Computed values

Within r2SCAN+rVV10, CsBiBe2Br8 in R-3 is found to have an E_form of -1.19 eV atom⁻¹.

As3Se4 in C2/m was studied in r2SCAN+rVV10, where its E_form equals -0.01 eV atom⁻¹.

AsSc5Te5 in C2/m was studied in r2SCAN+rVV10, where its E_form equals -1.45 eV atom⁻¹.

Within DFT (PBEsol), Hg2Mg3S6Zn in Cm is found to have an E_form of -0.90 eV atom⁻¹.

Within WC, CuGa3P2Se2 in P-4m2 is found to have an E_form of -0.39 eV atom⁻¹.

Within hybrid DFT (HSE06), AlRbS2 in Ama2 is found to have an E_form of -1.42 eV atom⁻¹.

Within r2SCAN+rVV10, C10H11N3O2 in P-1 is found to have an E_form of -0.07 eV atom⁻¹.

HfNb2Sn in P4/mmm was studied in DFT (r2SCAN), where its E_form equals -0.20 eV atom⁻¹.

Within DFT (r2SCAN), AcO6RhSr3 in R-3c is found to have an E_form of -2.67 eV atom⁻¹.

Within DFT (r2SCAN), CaMg2O8V2 in R3m is found to have an E_form of -2.79 eV atom⁻¹.

Within DFT-LDA, AsBeK2PRb2 in R3m is found to have an E_form of -0.40 eV atom⁻¹.

Ac2BrNSe in C2/m was studied in r2SCAN+rVV10, where its E_form equals -2.09 eV atom⁻¹.

Within DFT (r2SCAN), AtCsO6Pt in P312 is found to have an E_form of -0.68 eV atom⁻¹.

In2AlGaS4 in I-42m was studied in DFT-LDA, where its E_form equals -0.77 eV atom⁻¹.

Within DFT (r2SCAN), Ga5InSc6 in Immm is found to have an E_form of -0.60 eV atom⁻¹.

CaCdGe2N4 in Pc was studied in r2SCAN+rVV10, where its E_form equals -0.51 eV atom⁻¹.